PBE predicts that HfTaSi2 in Pmmm has a volume of the conventional unit cell (4 atoms) of 66.69 Å³ and a volume per atom of 16.67 Å³.
HSE06 gives rhombohedral InBiSe$_2$ in R3m a volume of the conventional unit cell (hexagonal axes) of 361.3 Å³ and a number of atoms in the cell of 12.
r2SCAN gives rhombohedral AgZnAl$_2$ in R3m a volume of the conventional unit cell (hexagonal axes) of 190.1 Å³ and a number of formula units Z of 3.
B3LYP gives tetragonal ZrSiS (zirconium silicon sulfide) in P4/nmm a volume of the conventional unit cell of 105.5 Å³ and a number of formula units Z of 2.